{"compound": "orthorhombic Mn3Pd3Au2", "space_group": "No. 65", "method": "r2SCAN", "net moment [μB/formula unit]": 5.01}
{"compound": "MoReSe4", "space_group": "P-6m2", "method": "rev-vdW-DF2", "net magnetic moment per formula unit [μB]": 0.33}